Computed values

Compound & Space group & Theory & Remark & Result \\
\hline
Pd₃Pt₄Al & I4/mmm & r²SCAN & the magnetic order is undecided & largest atom-resolved magnetic moment 0.11 μB; Js 0.05 T; absolute DOS spin polarization at EF 7 %; lowest energy among non-FM spin configurations, referenced to FM 0.0 meV per magnetic atom \\
MnAs₂ & Pnnm & r²SCAN & - & largest atom-resolved magnetic moment 3.26 μB; Js 0.00 T; absolute DOS spin polarization at EF 0.00 %; lowest energy among non-FM spin configurations, referenced to FM -34 meV per magnetic atom \\
AlCrGeSe₅ & P-1 & r2SCAN+rVV10 & the magnetic order is undecided & largest atom-resolved magnetic moment 2.96 μB; Js 0.00 T; lowest energy among non-FM spin configurations, referenced to FM 0.0 meV per magnetic atom \\
Gd6NiTe2 & P-62m & GGA-PBEsol & - & largest atom-resolved magnetic moment 7.17 μB; Js 2.24 T; absolute DOS spin polarization at EF 21 %; lowest energy among non-FM spin configurations, referenced to FM 9 meV per magnetic atom \\
BaMgMnN₂ & P4/nmm & r²SCAN & - & largest atom-resolved magnetic moment 2.49 μB; Js 0.00 T; lowest energy among non-FM spin configurations, referenced to FM -201 meV per magnetic atom \\
Co₃Ni₃C & P31m & GGA-PBEsol & - & largest atom-resolved magnetic moment 1.18 μB; Js 0.73 T; absolute DOS spin polarization at EF 61 %; lowest energy among non-FM spin configurations, referenced to FM 21 meV per magnetic atom \\
NiPt₅In₂ & I4/mmm & r²SCAN & - & largest atom-resolved magnetic moment 0.85 μB; Js 0.12 T; absolute DOS spin polarization at EF 35 %; lowest energy among non-FM spin configurations, referenced to FM 21 meV per magnetic atom \\
Ac₃Fe₂Ge₆ & P-4m2 & r²SCAN & the magnetic order is undecided & largest atom-resolved magnetic moment 2.64 μB; Js 0.03 T; absolute DOS spin polarization at EF 12 %; lowest energy among non-FM spin configurations, referenced to FM -52 meV per magnetic atom \\
NiGeTeO₆ & P4₂nm & HSE & - & largest atom-resolved magnetic moment 1.71 μB; Js 0.00 T; lowest energy among non-FM spin configurations, referenced to FM -6 meV per magnetic atom \\
CrMn₂Pd & I-4m2 & r²SCAN & - & largest atom-resolved magnetic moment 3.93 μB; Js 0.85 T; absolute DOS spin polarization at EF 26 %; lowest energy among non-FM spin configurations, referenced to FM -474 meV per magnetic atom \\
CoNb4S8 & P63/mmc & r²SCAN & - & largest atom-resolved magnetic moment 2.04 μB; Js 0.00 T; absolute DOS spin polarization at EF 0.00 %; lowest energy among non-FM spin configurations, referenced to FM -24 meV per magnetic atom \\
Ni12Zn3Si & Im-3m & r²SCAN & - & largest atom-resolved magnetic moment 0.45 μB; Js 0.32 T; absolute DOS spin polarization at EF 62 %; lowest energy among non-FM spin configurations, referenced to FM 24 meV per magnetic atom \\
LiZr₂Bi₃ & P-4m2 & r2SCAN+rVV10 & the magnetic order is undecided & largest atom-resolved magnetic moment 0.11 μB; Js 0.03 T; absolute DOS spin polarization at EF 10 %; lowest energy among non-FM spin configurations, referenced to FM 0.0 meV per magnetic atom \\
Au3Ru2Mo3O15 & P3 & r²SCAN & - & largest atom-resolved magnetic moment 1.26 μB; Js 0.00 T; lowest energy among non-FM spin configurations, referenced to FM -7.3 meV per magnetic atom \\
Sm₂MnN₂ & I4/mmm & r²SCAN & 4f moments left out & largest atom-resolved magnetic moment 3.13 μB; Js 0.00 T; absolute DOS spin polarization at EF 0.00 %; lowest energy among non-FM spin configurations, referenced to FM -29 meV per magnetic atom \\
NbV₂O₆ & Cc & r2SCAN+U & - & largest atom-resolved magnetic moment 1.38 μB; Js 0.33 T; lowest energy among non-FM spin configurations, referenced to FM 6 meV per magnetic atom \\